Computed values

r2SCAN+rVV10 run on Rb4AsH [C2/c] finished: mean electron mass = 0.74 electron masses